Computed values

We ran r²SCAN on triclinic ZnInAl3 (P-1, triclinic) and found that its theoretical electronic band gap is 0.00 eV.
When tetragonal HgZn2SSe2 (I-4m2, tetragonal) is calculated with PET-OMat-S (machine-learned potential), the mean atomic volume is 24.6 Å³/atom.
We ran r²SCAN on cubic Ba2AcBiO6 (Fm-3m, cubic) and found that its theoretical minimum direct band gap is 3.13 eV.
When orthorhombic CsCuThS3 (Cmcm, orthorhombic) is calculated with r²SCAN, the net spin moment is 0.00 μB/atom.